Computed values

1. Rb₃Pa₃HfSe₈ in R3̄m: r2SCAN+rVV10 magnitude of the Pa spin magnetic moment with spin-orbit coupling 1.19 Bohr magnetons, magnitude of the Hf spin magnetic moment with spin-orbit coupling 0.21 Bohr magnetons
2. Cs₄ErY₃Se₈ in R3̄m: r2SCAN+rVV10 electron density-of-states effective mass 1.1 mₑ, CB effective density of states at 300 K 2.9e+19 per cm³, spacing of the two lowest CBs 0.00 eV, m_h* 0.75 mₑ, m*_DOS,h 1.5 mₑ, effective density of states for holes at T = 300 K 4.8e+19 per cm³
3. CsKZrS₃ in C2/c, F_S, atomic position 4e: 0, 0.79, 0.25: r2SCAN+rVV10 with HSE06 band edges (remark: further charges may be stable) zero-phonon line (ZPL) for hole capture at q = 0 2.19 eV, Franck–Condon shift for hole capture at charge 0 0.60 eV, average phonon energy ⟨ħω⟩ for hole trapping at a defect of charge 0 32 meV, Huang–Rhys factor (lower bound) for hole capture in the 0 charge state 19.1, classical hole capture barrier from the configuration coordinate diagram (initial charge 0) 1.04 eV, peak photon energy emitted if hole capture by the 0 charge state is radiative 1.58 eV
4. Rb₂ZnSbH in P2₁/m: r2SCAN+rVV10 calculated smallest direct band-gap energy E_g,dir 1.89 eV, calculated E_g (with SOC) 1.84 eV
5. 2D heterostructure WSTe/MoTeSe: r2SCAN+rVV10 interlayer adhesion energy 18.10 meV Å⁻², interlayer distance 3.704 Å, dipole-induced potential step at the interface -0.151 eV
6. MgInVO₄ in P4₁22: r2SCAN+U E_above_hull 21 meV per atom, calculated density 5.23 g/cm³
7. NbAs₂(001)/cubic La₂O₃(110): r2SCAN+rVV10 (remark: this method failed a lab check: work of separation) work of separation W_sep 1.61 J/m^2
8. orthorhombic MgGeN₂ in Pna2₁: Boltzmann equation in r2SCAN relative coherence contribution to the lattice thermal conductivity at 300 K (BTE, r2SCAN) 0.40 %, lattice thermal conductivity anisotropy ratio κ_max/κ_min at 300 K (BTE, r2SCAN) 1.08, smallest eigenvalue of the κ_L tensor at 300 K (r2SCAN-BTE) 62.53 W/(m·K), mean relative phonon linewidth at 300 K (BTE, r2SCAN) 0.41 %, r2SCAN BTE lattice thermal conductivity at 300 K, averaged over x, y and z 65.42 W/(m·K), r²SCAN κ_l,avg at T = 300 K and grain size d = 20 nm 10.14 W/(m·K)
9. CuHg2GaS4 in I-4, Hg on Cu's site: HSE06 (+/0) thermodynamic transition level above the valence band edge 0.98 eV, (+/0) thermodynamic transition level below the conduction band edge 0.00 eV
10. Au₂CuIn in Pmmn: r2SCAN Fermi-level density of states g(E_F) in the presence of SOC 0.33 per eV per atom
11. BaCa4Cd in P4/mmm, -3% biaxial strain in the (001) plane: PBEsol minimum optical phonon frequency ω_min at the Γ point (imaginary modes negative) 33.23 1/cm
12. Ho₃P₂S in Immm: r2SCAN (remark: 4f moments left out) magnetization M 0.00 μ_B/atom
13. MnPd5 in Cmmm: r2SCAN (remark: the magnetic order is undecided) maximum magnetic moment on an individual atom 4.18 Bohr magnetons, μ_0M 0.72 T, modulus of the electron spin polarization P(E_F) 27 %, min(E_non-FM) − E_FM 3 meV per magnetic atom
14. SrTiPt₂Al in I4̄m2: r2SCAN ΔH_f -0.95 eV atom⁻¹
15. RbCu₂I₃ in Cmcm: r2SCAN+rVV10 splitting of the top two valence bands 0.00 eV
16. ScTi₃V₄Mo₄B₈C₄ in Cmmm: r2SCAN calculated bandgap 0.00 eV
17. Hf₂Pd₃Zn in P4mm: r2SCAN average interband contribution to Im(ε) in the 800–2500 nm range 21
18. V11Ge8 in Pnma: r2SCAN C44 90.1 GPa, C55 99.8 GPa, C66 94.6 GPa
19. Rh₃Cu₂Sb in P3̄m1: r2SCAN C11 326 GPa, C12 154 GPa, C13 126 GPa, C33 341 GPa, C44 49.0 GPa, C14 38.7 GPa
20. Ru3Rh3Pt in P63/m: r2SCAN closest Ru–Pt contact distance 2.66 Å, closest Ru–Rh contact distance 2.67 Å
21. Sr₂CuO₃ in Immm: r2SCAN E_above_hull 0.0 meV per atom, atomisation energy per atom 4.99 eV atom⁻¹, calculated density 5.48 g/cm³
22. Sc₂HfCo₃ in P3̄m1: r2SCAN average Bader charge of Sc 1.46 e, average Bader charge of Hf 1.29 e, average Bader charge of Co -1.40 e
23. RhGa/diamond(001) metal-semiconductor junction: r2SCAN interfacial energy 4.05 J/m^2
24. GeIrSe4 in C2/m: r2SCAN+rVV10 mean Bader atomic volume of germanium 13.6 Å^3, mean Bader atomic volume of iridium 16.8 Å^3, mean Bader atomic volume of selenium 25.0 Å^3